Calculated properties

r²SCAN predicts that Hf2Pt3 (Cmcm) has an E_above_hull of 14 meV/atom, a cohesive energy of the solid of 7.14 eV per atom, a total DOS at the Fermi energy of 0.43 per eV per atom, a Sommerfeld constant without mass enhancement of 5.05 mJ/(mol K²), a theoretical density of 17.78 g/cm³ and an E$_{form}$ (SOC) of -1.160 eV per atom.

r²SCAN+U predicts that A-site-ordered perovskite SmCu3Mn4O12 has an E_above_hull of 2 meV/atom, a total DOS at the Fermi energy of 0.17 per eV per atom, a Sommerfeld constant without mass enhancement of 8.0 mJ/(mol K²), a theoretical density of 6.49 g/cm³ and a net magnetisation without the 4f contribution of 10.00 μB per formula unit.

r²SCAN gives Sr2Ag2In3 (C2/m) an E_above_hull of 82 meV/atom, a cohesive energy of the solid of 2.75 eV per atom, a total DOS at the Fermi energy of 0.41 per eV per atom, a Sommerfeld constant without mass enhancement of 6.79 mJ/(mol K²) and a theoretical density of 6.46 g/cm³.

In the lab, Nb3Al2N (P4132) shows a density of 6.61 g/cm³ (cubic, X-ray density from lattice parameter). r²SCAN predicts that Nb3Al2N (P4132) has an E_above_hull of 0.0 meV/atom, a cohesive energy of the solid of 6.01 eV per atom, a total DOS at the Fermi energy of 0.33 per eV per atom, a Sommerfeld constant without mass enhancement of 4.62 mJ/(mol K²) and a theoretical density of 6.61 g/cm³.

r²SCAN predicts that Sc$_4$Pd$_2$AgGa (R$\bar{3}$m) has an E_above_hull of 27 meV/atom, a cohesive energy of the solid of 4.43 eV per atom, a total DOS at the Fermi energy of 0.59 per eV per atom, a Sommerfeld constant without mass enhancement of 11.12 mJ/(mol K²) and a theoretical density of 6.35 g/cm³.

r²SCAN gives Nb$_2$Co$_3$Rh$_3$ (Pmmm) an E_above_hull of 28 meV/atom, a cohesive energy of the solid of 5.71 eV per atom, a total DOS at the Fermi energy of 0.54 per eV per atom, a Sommerfeld constant without mass enhancement of 10.24 mJ/(mol K²) and a theoretical density of 10.35 g/cm³.

r²SCAN gives Y$_6$Ge$_2$As$_3$Se (C2/m) an E_above_hull of 47 meV/atom, a cohesive energy of the solid of 5.21 eV per atom, a total DOS at the Fermi energy of 0.29 per eV per atom, a Sommerfeld constant without mass enhancement of 8.3 mJ/(mol K²) and a theoretical density of 5.47 g/cm³.

r²SCAN gives Ti$_6$C$_3$N$_2$ (C2/m) an E_above_hull of 0.0 meV/atom, a cohesive energy of the solid of 6.88 eV per atom, a total DOS at the Fermi energy of 0.36 per eV per atom, a Sommerfeld constant without mass enhancement of 9.2 mJ/(mol K²) and a theoretical density of 4.92 g/cm³.

r²SCAN predicts that UZr$_3$N$_4$ (P2/c) has an E_above_hull of 38 meV/atom, a cohesive energy of the solid of 7.04 eV per atom, a total DOS at the Fermi energy of 0.51 per eV per atom, a Sommerfeld constant without mass enhancement of 9.68 mJ/(mol K²), a theoretical density of 9.30 g/cm³ and an E$_{form}$ (SOC) of -1.846 eV per atom.

r²SCAN+rVV10 gives K3AgCu2Cl8 (P-3m1) an E_above_hull of 66 meV/atom, a cohesive energy of the solid of 3.14 eV per atom, a total DOS at the Fermi energy of 0.41 per eV per atom, a Sommerfeld constant without mass enhancement of 13.4 mJ/(mol K²) and a theoretical density of 2.90 g/cm³.

r²SCAN gives La$_6$CuIn$_5$ (Cmmm) an E_above_hull of 58 meV/atom, a cohesive energy of the solid of 3.81 eV per atom, a total DOS at the Fermi energy of 0.86 per eV per atom, a Sommerfeld constant without mass enhancement of 24.2 mJ/(mol K²) and a theoretical density of 6.75 g/cm³.

r²SCAN predicts that Y$_2$Au$_{15}$In$_2$ (R$\bar{3}$m) has an E_above_hull of 99 meV/atom, a cohesive energy of the solid of 3.68 eV per atom, a total DOS at the Fermi energy of 0.34 per eV per atom, a Sommerfeld constant without mass enhancement of 15.0 mJ/(mol K²), a theoretical density of 14.72 g/cm³ and an E$_{form}$ (SOC) of -0.299 eV per atom.